Simulation summary

[r²SCAN] zinc selenide ZnSe, In_Zn-Li_Zn: lowest calculated energy vs. the NN pair (charge 0, separation 5.67 Å) = 0.10 eV